{"compound": "Li2MnSnS4", "space_group": "Pna2_1", "method": "r²SCAN", "P_s [μC/cm2]": 57.3, "upper-bound estimate of the polarization reversal barrier E_b [meV/atom]": 82.2, "upper bound to the double-well depth of the polar distortion [meV/atom]": 82.2, "upper bound on the ideal switching field [MV/cm]": 27.1, "E_nonpolar − E_polar [meV/atom]": 82.2}
{"compound": "NH4BeF3", "space_group": "P21/c", "method": "r2SCAN+rVV10", "P_s [μC/cm2]": 0.0}
{"compound": "C5H7O2Tl", "space_group": "Iba2", "method": "r2SCAN+rVV10", "P_s [μC/cm2]": 12.7, "upper-bound estimate of the polarization reversal barrier E_b [meV/atom]": 12.2, "upper bound to the double-well depth of the polar distortion [meV/atom]": 2.0, "upper bound on the ideal switching field [MV/cm]": 76.3, "E_nonpolar − E_polar [meV/atom]": 2.0}
{"compound": "La2CuAlSe5", "space_group": "Cmc2_1", "method": "r²SCAN", "P_s [μC/cm2]": 14.7, "upper-bound estimate of the polarization reversal barrier E_b [meV/atom]": 56.3, "upper bound to the double-well depth of the polar distortion [meV/atom]": 56.3, "upper bound on the ideal switching field [MV/cm]": 33.7, "E_nonpolar − E_polar [meV/atom]": 56.3}